DFT results

monoclinic KSbS2 [C2/c, monoclinic]
functional: r2SCAN+rVV10
formation energy from the elements: -0.81 eV/atom

Cs7Fe4F15 [P21/c]
functional: HSE06
remark: doubtful: it includes the strain energy of another functional's geometry
formation energy from the elements: -2.73 eV/atom

rhombohedral Ca2Cu3Ga [R-3m, rhombohedral]
functional: r2SCAN+SOC
remark: doubtful: it includes the strain energy of another functional's geometry
formation energy from the elements: -0.20 eV/atom

orthorhombic Mn2PtAl [Pnma, orthorhombic]
functional: r²SCAN
formation energy from the elements: -0.63 eV/atom

orthorhombic BaMgAgZn2 [Imm2, orthorhombic]
functional: r²SCAN
formation energy from the elements: -0.17 eV/atom

monoclinic La3Al15Ti5O37 [Cc, monoclinic]
functional: LDA
remark: doubtful: it includes the strain energy of another functional's geometry
formation energy from the elements: -3.41 eV/atom

tetragonal Fe6Cu3PdNi2 [P4/mmm, tetragonal]
functional: SevenNet-0 (machine-learned potential)
formation energy from the elements: 0.08 eV/atom

cubic Bi3Ge3O11 [Pn-3, cubic]
functional: r²SCAN
formation energy from the elements: -1.52 eV/atom